Calculated properties

Task: estimate the DFT-r2SCAN result for Ag2CuSiS4 in I-4.
Answer: unit-cell volume (16 atoms) 321.9 Å³

Q: What does DFT-PBEsol give for La2O2Se in P-3m1?
A: The unit cell volume (5 atoms) is 100.5 Å³ and the volume per atom is 20.11 Å³.

Task: estimate the DFT-r2SCAN result for Ti2FeRu3Rh2B2 in P2/m.
Answer: unit cell volume (Z = 2) 248.6 Å³

Task: estimate the GFN1-xTB (tight binding) result for NbMoS4 in P-6m2.
Answer: volume of the unit cell (Z = 1) 102.2 Å³

Task: estimate the DFT-r2SCAN result for rock-salt NbC in Fm-3m.
Answer: conventional cell volume 90.03 Å³ and number of atoms in the cell 8

Task: estimate the DFT-PBEsol result for Sc8TaSbS4 in Amm2.
Answer: volume of the conventional unit cell (Z = 2) 555.3 Å³

Q: What does LAK give for Ti3C2 in R3m?
A: The conventional cell volume (hexagonal axes) is 186.8 Å³ and the number of formula units Z is 3.

Q: What does DFT-r2SCAN give for Pd3PtAu12 in P4/mmm?
A: The conventional cell volume (16 atoms) is 269.4 Å³.

Task: estimate the SevenNet-l3i5 (machine-learned potential) result for Cr2BiTe6 in P-31m (remark: doubtful: it relaxed to a cell whose proportions differ from the given one's by over 8%).
Answer: volume of the conventional unit cell 272.3 Å³ and number of atoms in the cell 9

Task: estimate the DFT-r2SCAN result for Zr5CuBi3 in P63/mcm.
Answer: conventional cell volume 394.4 Å³ and number of formula units Z 2

Task: estimate the r²SCAN+U result for AlV3O6F2 in Cm.
Answer: volume of the conventional unit cell 271.9 Å³ and number of formula units Z 2

Q: What does DFT-r2SCAN give for MgInCu in P4/nmm?
A: The unit cell volume is 113.2 Å³ and the number of atoms in the cell is 6.

Q: What does HSE06+D3 give for Ga2S3 in Cmc21?
A: The unit cell volume (20 atoms) is 403.9 Å³.

Task: estimate the SevenNet-0 (machine-learned potential) result for Cu3Mn3PSb2 in P3m1.
Answer: cell volume (Z = 1) 158.9 Å³ and volume per atom 17.66 Å³

Q: What does DFT-PBE give for KO in P-62m?
A: The unit cell volume (12 atoms) is 227.1 Å³ and the volume per atom is 18.93 Å³.

Task: estimate the DFT-r2SCAN result for CaZr2Ir2 in I4/mmm.
Answer: cell volume V 224.2 Å³ and number of formula units Z 2

Q: What does CHGNet 0.3.0 (machine-learned potential) give for Sc4SnSe3 in Cmmm?
A: The unit cell volume is 351.6 Å³, the number of atoms in the cell is 16 and the volume per atom is 21.98 Å³.

Q: What does PET-MAD-S 1.6 (machine-learned potential) give for Ag3AuIn8 in P422?
A: The unit cell volume is 270.2 Å³ and the number of atoms in the cell is 12.

Task: estimate the MACE-MPA-0 (a learned potential that was trained on PBE), at its own relaxed structure and not DFT's result for ErPt2 in Fd-3m.
Answer: unit cell volume 449.0 Å³ and number of atoms in the cell 24

Task: estimate the r²SCAN+U result for MgNiO(OH)F in Pmmn.
Answer: volume of the conventional unit cell (12 atoms) 105.5 Å³

Task: estimate the DFT-HSE06 result for WPt3Cu2 in P4/mmm.
Answer: volume of the conventional unit cell 84.55 Å³ and number of formula units Z 1

Task: estimate the DFT-HSE06 result for Zn2HfZrN4 in P2/m.
Answer: cell volume V 89.74 Å³ and number of atoms in the cell 8

Task: estimate the DFT-r2SCAN result for La2FeAgC in P4/mmm.
Answer: unit cell volume 109.5 Å³, number of formula units Z 1 and volume per atom 21.91 Å³

Task: estimate the DFT-r2SCAN result for Pd2PtP in Pnma.
Answer: unit cell volume 237.4 Å³, number of atoms in the cell 16 and volume per atom 14.84 Å³

Q: What does DFT (LDA) give for Fe2CoNi in P4/mmm?
A: The unit cell volume (Z = 1) is 40.13 Å³ and the volume per atom is 10.03 Å³.

Q: What does DFT-PBEsol give for TlCuSe in P6_3/mmc?
A: The unit-cell volume (6 atoms) is 136.4 Å³ and the volume per atom is 22.74 Å³.

Task: estimate the MACE-MPA-0 (machine-learned potential) result for CoNiAl2 in P4/mmm.
Answer: unit-cell volume 47.21 Å³, number of atoms in the cell 4 and volume per atom 11.80 Å³

Q: What does DFT-PBEsol give for CaLa2SnC in P4/mmm?
A: The unit-cell volume is 131.5 Å³ and the number of formula units Z is 1.

Task: estimate the DFT-PBEsol result for In3AlO6 in Cm.
Answer: unit cell volume 254.6 Å³ and number of formula units Z 2

Task: estimate the DFT-HSE06 result for BaZnO2 in Cmcm.
Answer: unit cell volume 248.2 Å³ and number of atoms in the cell 16

Q: What does PBEsol+U give for CaPd3B in Pm-3m?
A: The unit cell volume is 76.29 Å³ and the number of atoms in the cell is 5.

Q: What does SevenNet-0 (machine-learned potential) give for YSc2Sb3 in I4/mmm?
A: The cell volume is 330.1 Å³ and the number of atoms in the cell is 12.